Simulation summary

Crystal, Space group, Method, Result
rhombohedral Pb₄CdSe₂Te₃, "R3m, no. 160", GFN1-xTB (tight binding), "unit-cell volume (hexagonal axes, 30 atoms) 845.9 Å³"
NaZnP, P63/mmc, SCAN, unit-cell volume (Z = 2) 117.9 Å³
Zn2Nb2Se5, P-3m1, r2SCAN+rVV10, unit-cell volume 177.8 Å³; number of formula units Z 1
trigonal Ba₃SeTe₂, "P3̄m1, no. 164", MACE-MPA-0 (machine-learned potential), unit-cell volume (Z = 1) 251.2 Å³; volume per atom 41.86 Å³
melilite-type Ba₂MnSi₂O₇, -, r2SCAN+U, unit-cell volume 375.8 Å³; number of formula units Z 2; volume per atom 15.66 Å³
LaO2, C2/m, MS1, unit-cell volume 186.4 Å³; number of formula units Z 4
monoclinic Y₃GeSe₂, "C2/m, no. 12", r2SCAN+SOC, unit-cell volume (12 atoms) 295.4 Å³
hexagonal NaLuO₂, "P6₃/mmc, no. 194", SCAN, unit-cell volume (8 atoms) 105.1 Å³
rhombohedral CrHfN₂, "R3̄m, no. 166", r²SCAN, unit-cell volume (hexagonal axes) 122.4 Å³; number of formula units Z 3
cubic disodium peroxide, "Pa3̄, no. 205", r²SCAN, unit-cell volume 214.7 Å³; number of atoms in the cell 16
orthorhombic ZnPInS₄, "Imma, no. 74", PET-MAD-S 1.6+D3(BJ) (machine-learned potential), unit-cell volume 554.5 Å³; number of formula units Z 4
rhombohedral CrVO₃, "R3c, no. 161", PET-OMat-S (machine-learned potential), "unit-cell volume (hexagonal axes, Z = 6) 316.3 Å³; volume per atom 10.54 Å³"